First-principles data

According to r²SCAN, orthorhombic Ba$_2$PdAuAl$_4$ (Amm2) has a shortest Pd–Al distance of 2.55 Å, a shortest Au–Al distance of 2.60 Å, a shortest Ba–Pd distance of 3.32 Å and a shortest Ba–Au distance of 3.38 Å.
At the r²SCAN level, orthorhombic Li$_5$NbO$_4$ (Pnma) shows an E$_f$ of -2.14 eV/atom.
At the r2SCAN+U level, the (110) face of tetragonal NiGa$_2$O$_4$ (P4$_1$22) (half a layer of Ga termination above NiGaO$_4$) shows a shift of the outer Ga atoms toward the vacuum, relative to the slab midplane of -0.94 Å.
At the r2SCAN with spin–orbit coupling level, orthorhombic La$_3$SbN$_2$ (Pmmn) (remark: The undoped crystal's own electrons and holes change the coefficient by 10 μV/K or more up to 10¹⁸ per cm³ at 300 K, up to 10¹⁹ at 600 K and up to 10²⁰ at 900 K, and the second set's often at heavier doping and lower temperature too. Those values hang on the gap, and on giving electrons and holes the same relaxation time. r2SCAN usually makes a gap too narrow. HSE06 gives these bands a gap of 0.25 eV) shows a S$_c$ (undoped, 300 K) of -94 μV/K, a S$_c$ (undoped, 600 K) of -59 μV/K and a S$_c$ (undoped, 900 K) of -58 μV/K.
According to r2SCAN+rVV10, the interface between tungsten (110) and Sr-terminated orthorhombic perovskite-structured strontium stannate (010) (remark: this method failed its lab check) has a work of interfacial separation per unit area of 1.15 J/m2, a min(W$_{sep}$, 2γ_metal) of 1.15 J/m2 and a Young's contact angle of 135 deg.
At the r2SCAN+rVV10 level, triclinic C$_{28}$H$_{36}$N$_2$O$_4$S$_2$ (P$\bar{1}$) shows a N-site V$_{zz}$ of -6.69 ×10²¹ V/m², a nitrogen electric field gradient (EFG) asymmetry parameter of 0.07, a N quadrupolar coupling constant C$_Q$ (absolute value) of 3.31 MHz, a highest N NQR frequency of 2.54 MHz, a S-site V$_{zz}$ of 17.6 ×10²¹ V/m² and a sulfur electric field gradient (EFG) asymmetry parameter of 0.37.
At the GGA-PBEsol level, cubic Rb$_2$NaZnF$_6$ (Fm$\bar{3}$m) shows a cell volume per atom of 15.0 Å3/atom.
At the WC level, orthorhombic MgMn$_2$SeTe$_2$ (Immm) (remark: not the ground state; doubtful: it includes the strain energy of another functional's geometry) shows an E$_f$ of -0.36 eV/atom.